Calculated properties

r2SCAN+rVV10 gives monoclinic Ba$_3$InBi (C2/m, no. 12) a ΔE$_{hull}$ of 123 meV atom⁻¹, an atomisation energy per atom of 3.11 eV atom⁻¹, a D(E$_F$) of 0.84 per eV per atom, a γ$_{bare}$ of 9.85 mJ/(mol K²), a ρ of 5.82 g cm⁻³ and a heat of formation with spin-orbit effects included of -0.739 eV atom⁻¹.
r2SCAN predicts that Cu3Ge (Imm2) has a ΔE$_{hull}$ of 77 meV atom⁻¹, an atomisation energy per atom of 3.81 eV atom⁻¹, a D(E$_F$) of 0.25 per eV per atom, a γ$_{bare}$ of 2.40 mJ/(mol K²) and a ρ of 8.75 g cm⁻³.
PBEsol+DMFT gives orthorhombic LaFeSn$_2$ (Cmcm, no. 63) an electronic specific-heat coefficient γ of 62.84 mJ/(mol K²).
r2SCAN gives orthorhombic La$_3$Mg$_2$Zn$_9$ (Immm, no. 71) a ΔE$_{hull}$ of 4 meV atom⁻¹, an atomisation energy per atom of 2.38 eV atom⁻¹, a D(E$_F$) of 0.60 per eV per atom, a γ$_{bare}$ of 19.6 mJ/(mol K²) and a ρ of 6.16 g cm⁻³.
r2SCAN gives tetragonal AgGa$_2$Al$_9$ (P4/mmm, no. 123) a ΔE$_{hull}$ of 134 meV atom⁻¹, an atomisation energy per atom of 3.28 eV atom⁻¹, a D(E$_F$) of 0.41 per eV per atom, a γ$_{bare}$ of 11.4 mJ/(mol K²) and a ρ of 4.05 g cm⁻³.
r2SCAN predicts that orthorhombic Y$_2$Au$_4$Ga$_5$ (Fmmm, no. 69) has a ΔE$_{hull}$ of 95 meV atom⁻¹, an atomisation energy per atom of 3.81 eV atom⁻¹, a D(E$_F$) of 0.30 per eV per atom, a γ$_{bare}$ of 7.9 mJ/(mol K²), a ρ of 10.11 g cm⁻³ and a heat of formation with spin-orbit effects included of -0.543 eV atom⁻¹.
r2SCAN gives A15 Mo3Ge (Pm-3n) a phonon entropy S$_{ph}$(50 K) of 5.2 J/(mol K), a phonon entropy S$_{ph}$(100 K) of 28.8 J/(mol K), a phonon entropy S$_{ph}$(200 K) of 78.0 J/(mol K), a phonon entropy S$_{ph}$(298 K) of 113.2 J/(mol K), a phonon entropy S$_{ph}$(600 K) of 180.4 J/(mol K) and a phonon entropy S$_{ph}$(1000 K) of 230.4 J/(mol K).
r2SCAN+rVV10 gives orthorhombic Au$_2$O(SeO$_3$)$_2$ (Pba2, no. 32) a C$_V$,m at 50 K of 48 J/(mol K), a C$_V$,m at 100 K of 98 J/(mol K), a C$_V$,m at 200 K of 165 J/(mol K), a C$_V$,m at 298 K of 206 J/(mol K), a C$_V$,m at 600 K of 252 J/(mol K) and a C$_V$,m at 1000 K of 265 J/(mol K).
r2SCAN predicts that rhombohedral Zn$_4$SeS$_3$ (R3m, no. 160) has a C$_V$,m at 50 K of 51.2 J/(mol K), a C$_V$,m at 100 K of 109.6 J/(mol K), a C$_V$,m at 200 K of 164.8 J/(mol K), a C$_V$,m at 298 K of 182.4 J/(mol K), a C$_V$,m at 600 K of 195.2 J/(mol K) and a C$_V$,m at 1000 K of 197.6 J/(mol K).
r2SCAN predicts that monoclinic Y$_2$Mo$_2$Ge$_2$C (C2/m, no. 12) has a ΔE$_{hull}$ of 0.0 meV atom⁻¹, an atomisation energy per atom of 5.62 eV atom⁻¹, a D(E$_F$) of 0.25 per eV per atom, a γ$_{bare}$ of 4.06 mJ/(mol K²) and a ρ of 6.91 g cm⁻³.
r2SCAN predicts that orthorhombic Y$_5$Mg$_4$Pd$_2$ (Pbam, no. 55) has a ΔE$_{hull}$ of 0.0 meV atom⁻¹, an atomisation energy per atom of 3.67 eV atom⁻¹, a D(E$_F$) of 0.90 per eV per atom, a γ$_{bare}$ of 23.3 mJ/(mol K²) and a ρ of 4.51 g cm⁻³.
r2SCAN gives tetragonal Ba$_3$Mn$_2$S$_7$ (I4/mmm, no. 139) a C$_V$,m at 50 K of 107 J/(mol K), a C$_V$,m at 100 K of 206 J/(mol K), a C$_V$,m at 200 K of 269 J/(mol K), a C$_V$,m at 298 K of 284 J/(mol K), a C$_V$,m at 600 K of 295 J/(mol K) and a C$_V$,m at 1000 K of 298 J/(mol K).
As measured, As (gray metal, R-3m) has a standard entropy of 8.4 cal/(mol K) (298 K). r2SCAN+rVV10 gives orthorhombic As (arsenic) (Cmce, no. 64) a phonon entropy S$_{ph}$(50 K) of 5.1 J/(mol K), a phonon entropy S$_{ph}$(100 K) of 13.3 J/(mol K), a phonon entropy S$_{ph}$(200 K) of 26.7 J/(mol K), a phonon entropy S$_{ph}$(298 K) of 35.8 J/(mol K), a phonon entropy S$_{ph}$(600 K) of 52.6 J/(mol K) and a phonon entropy S$_{ph}$(1000 K) of 65.3 J/(mol K).
r2SCAN predicts that tetragonal TaCo$_2$Cu (I4/mmm, no. 139) has a ΔE$_{hull}$ of 35 meV atom⁻¹, an atomisation energy per atom of 5.39 eV atom⁻¹, a D(E$_F$) of 0.53 per eV per atom, a γ$_{bare}$ of 5.04 mJ/(mol K²), a ρ of 11.98 g cm⁻³ and a heat of formation with spin-orbit effects included of -0.072 eV atom⁻¹.
r2SCAN+rVV10 gives tetragonal Cd$_2$TeSe (P$\bar{4}$m2, no. 115) a C$_V$,m at 50 K of 48.8 J/(mol K), a C$_V$,m at 100 K of 78.4 J/(mol K), a C$_V$,m at 200 K of 93.6 J/(mol K), a C$_V$,m at 298 K of 96.8 J/(mol K), a C$_V$,m at 600 K of 99.2 J/(mol K) and a C$_V$,m at 1000 K of 99.6 J/(mol K).
r2SCAN gives hexagonal Rb$_2$LaF$_6$ (P$\bar{6}$2m, no. 189) a ΔE$_{hull}$ of 68 meV atom⁻¹, an atomisation energy per atom of 4.47 eV atom⁻¹, a D(E$_F$) of 1.03 per eV per atom, a γ$_{bare}$ of 21.87 mJ/(mol K²) and a ρ of 4.38 g cm⁻³.
r2SCAN gives rhombohedral ScRh$_4$Sn$_2$ (R$\bar{3}$m, no. 166) a ΔE$_{hull}$ of 61 meV atom⁻¹, an atomisation energy per atom of 5.25 eV atom⁻¹, a D(E$_F$) of 0.27 per eV per atom, a γ$_{bare}$ of 4.41 mJ/(mol K²), a ρ of 9.53 g cm⁻³ and a heat of formation with spin-orbit effects included of -0.632 eV atom⁻¹.
PBEsol+DMFT predicts that monoclinic PdCuTe$_2$Se$_2$ (P2/m, no. 10) (1:1 superlattice) has an electronic specific-heat coefficient γ of 7.578 mJ/(mol K²).
r2SCAN predicts that Sr20Ta8O39 (P1) has a ΔE$_{hull}$ of 27 meV atom⁻¹, an atomisation energy per atom of 6.33 eV atom⁻¹, a D(E$_F$) of 0.07 per eV per atom, a γ$_{bare}$ of 10.7 mJ/(mol K²), a ρ of 6.32 g cm⁻³ and a heat of formation with spin-orbit effects included of -3.191 eV atom⁻¹.
r2SCAN gives hexagonal Zr$_3$IrAu$_2$Zn$_3$ (P$\bar{6}$2m, no. 189) a ΔE$_{hull}$ of 78 meV atom⁻¹, an atomisation energy per atom of 4.49 eV atom⁻¹, a D(E$_F$) of 0.51 per eV per atom, a γ$_{bare}$ of 10.80 mJ/(mol K²), a ρ of 11.1 g cm⁻³ and a heat of formation with spin-orbit effects included of -0.571 eV atom⁻¹.
r2SCAN predicts that orthorhombic Ba$_3$CuGa$_4$ (Pmmn, no. 59) has a ΔE$_{hull}$ of 50 meV atom⁻¹, an atomisation energy per atom of 3.09 eV atom⁻¹, a D(E$_F$) of 0.36 per eV per atom, a γ$_{bare}$ of 6.80 mJ/(mol K²) and a ρ of 5.39 g cm⁻³.
r2SCAN gives W5P4 (I4/m) a ΔE$_{hull}$ of 20 meV atom⁻¹, an atomisation energy per atom of 6.29 eV atom⁻¹, a D(E$_F$) of 0.31 per eV per atom, a γ$_{bare}$ of 6.57 mJ/(mol K²), a ρ of 12.28 g cm⁻³ and a heat of formation with spin-orbit effects included of -0.332 eV atom⁻¹.
PBEsol+DMFT predicts that rhombohedral MoSe$_2$ (molybdenum diselenide) (R$\bar{3}$m, no. 166) (lattice fixed to that of SnSe$_2$) has an electronic specific-heat coefficient γ of 24.150 mJ/(mol K²).
PBEsol+DMFT predicts that orthorhombic CaLaIrNi (Amm2, no. 38) has an electronic specific-heat coefficient γ of 4.832 mJ/(mol K²).
r2SCAN gives trigonal Sr$_3$Al$_2$MoO$_9$ (P$\bar{3}$m1, no. 164) a phonon entropy S$_{ph}$(50 K) of 14 J/(mol K), a phonon entropy S$_{ph}$(100 K) of 63 J/(mol K), a phonon entropy S$_{ph}$(200 K) of 180 J/(mol K), a phonon entropy S$_{ph}$(298 K) of 282 J/(mol K), a phonon entropy S$_{ph}$(600 K) of 506 J/(mol K) and a phonon entropy S$_{ph}$(1000 K) of 687 J/(mol K).
r2SCAN gives Mg6Ag5Au (Cmmm) a ΔE$_{hull}$ of 0.0 meV atom⁻¹, an atomisation energy per atom of 2.62 eV atom⁻¹, a D(E$_F$) of 0.26 per eV per atom, a γ$_{bare}$ of 7.4 mJ/(mol K²), a ρ of 6.81 g cm⁻³ and a heat of formation with spin-orbit effects included of -0.289 eV atom⁻¹.
r2SCAN+rVV10 predicts that a-Hf$_{0.83}$Ti$_{0.09}$Zr$_{0.08}$O$_2$ (remark: a learned potential made the glass) has a vibrational contribution to the entropy at 300 K of 2.41 k_B per atom and a ZPE of 68.2 meV atom⁻¹.
r2SCAN predicts that rhombohedral Ag$_2$Cr$_3$SbS$_8$ (R$\bar{3}$m, no. 166) has a phonon entropy S$_{ph}$(50 K) of 36 J/(mol K), a phonon entropy S$_{ph}$(100 K) of 116 J/(mol K), a phonon entropy S$_{ph}$(200 K) of 272 J/(mol K), a phonon entropy S$_{ph}$(298 K) of 391 J/(mol K), a phonon entropy S$_{ph}$(600 K) of 620 J/(mol K) and a phonon entropy S$_{ph}$(1000 K) of 795 J/(mol K).
When HfC (Fm-3m) is measured, the standard entropy is 40.1 J/(mol K) (298 K). r2SCAN, harmonic predicts that rock-salt hafnium carbide (HfC) has a vibrational entropy S$_{vib}$ at 298 K (r2SCAN) of 39.8 J/(mol K), a highest Γ-point phonon frequency without LO-TO splitting (r2SCAN) of 421 cm^-1, a largest imaginary phonon frequency (r2SCAN, given as negative, 0 if none) of 0 cm^-1, a lowest zone-center optical phonon frequency from r2SCAN (imaginary modes shown as negative) of 421 cm^-1, an avg. phonon freq. (DFT, r2SCAN) of 362 cm^-1 and a zero-point energy E$_{ZP}$ from r2SCAN phonons of 67.3 meV atom⁻¹.
r2SCAN, harmonic, at constant volume gives hexagonal CaPd$_5$ (P6/mmm, no. 191) a r²SCAN-calculated harmonic lattice heat capacity C$_v$ at 298 K of 143.4 J/(mol K).
r2SCAN predicts that hexagonal ZrAu$_5$ (P$\bar{6}$2m, no. 189) has a ΔE$_{hull}$ of 54 meV atom⁻¹, an atomisation energy per atom of 4.13 eV atom⁻¹, a D(E$_F$) of 0.64 per eV per atom, a γ$_{bare}$ of 9.12 mJ/(mol K²), a ρ of 16.48 g cm⁻³ and a heat of formation with spin-orbit effects included of -0.350 eV atom⁻¹.
r2SCAN gives hexagonal ZrCuIn (P6$_3$mc, no. 186) a ΔE$_{hull}$ of 21 meV atom⁻¹, an atomisation energy per atom of 4.31 eV atom⁻¹, a D(E$_F$) of 0.26 per eV per atom, a γ$_{bare}$ of 1.83 mJ/(mol K²) and a ρ of 7.85 g cm⁻³.